At the PBEsol+DMFT level, PdPt3Y2Si2 [#156] (in the unit cell of Y2Pt3PdGa2) shows a maximum dynamically screened moment of a d shell in the paramagnetic state of 0.008 Bohr magnetons, a max. d-shell μ_inst of 0.749 Bohr magnetons and a quasiparticle mass enhancement 1/Z of 1.002.

According to PBEsol+DMFT, CrRbSe2O8 [#147] (in the unit cell of RbCrS2O8) has a maximum dynamically screened moment of a d shell in the paramagnetic state of 2.914 Bohr magnetons and a max. d-shell μ_inst of 3.058 Bohr magnetons.

At the PBEsol+DMFT level, VMoO5 [P4/n] shows a maximum dynamically screened moment of a d shell in the paramagnetic state of 0.808 Bohr magnetons and a max. d-shell μ_inst of 1.591 Bohr magnetons.

According to PBEsol+DMFT, TiN [#194] has a maximum dynamically screened moment of a d shell in the paramagnetic state of 0.081 Bohr magnetons, a max. d-shell μ_inst of 1.435 Bohr magnetons and a quasiparticle mass enhancement 1/Z of 1.174.

According to PBEsol+DMFT, MnTiTe4 [#164] has a maximum dynamically screened moment of a d shell in the paramagnetic state of 3.095 Bohr magnetons and a max. d-shell μ_inst of 3.329 Bohr magnetons.

At the PBEsol+DMFT level, Ga(Sn) in Sn2FeNb6 [#157] (substitution level 1/6) shows a maximum dynamically screened moment of a d shell in the paramagnetic state of 0.183 Bohr magnetons and a max. d-shell μ_inst of 1.790 Bohr magnetons.

At the PBEsol+DMFT level, MnF3 [#221] shows a maximum dynamically screened moment of a d shell in the paramagnetic state of 3.900 Bohr magnetons and a max. d-shell μ_inst of 3.952 Bohr magnetons.

At the PBEsol+DMFT level, CrNb2TiN4 [#160] shows a maximum dynamically screened moment of a d shell in the paramagnetic state of 2.035 Bohr magnetons and a max. d-shell μ_inst of 2.521 Bohr magnetons.

At the PBEsol+DMFT level, V2CAl [R-3m] shows a maximum dynamically screened moment of a d shell in the paramagnetic state of 0.207 Bohr magnetons, a max. d-shell μ_inst of 1.801 Bohr magnetons and a quasiparticle mass enhancement 1/Z of 1.249.

At the PBEsol+DMFT level, Rh6Sc2B [#225] shows a maximum dynamically screened moment of a d shell in the paramagnetic state of 0.083 Bohr magnetons, a max. d-shell μ_inst of 1.237 Bohr magnetons and a quasiparticle mass enhancement 1/Z of 1.135.

At the PBEsol+DMFT level, v(S)^{×} (4-fold site) in Fe3S8 [#148] (33-atom host supercell) shows a maximum dynamically screened moment of a d shell in the paramagnetic state of 0.686 Bohr magnetons and a max. d-shell μ_inst of 1.718 Bohr magnetons.

According to PBEsol+DMFT, ZnAu2Ti [#123] has a maximum dynamically screened moment of a d shell in the paramagnetic state of 0.490 Bohr magnetons, a max. d-shell μ_inst of 1.708 Bohr magnetons and a quasiparticle mass enhancement 1/Z of 1.393.